DFT results

compound, symmetry, theory, bulk modulus [GPa]
trigonal F2Fr3H, "P-3m1, no. 164", HSEsol, 19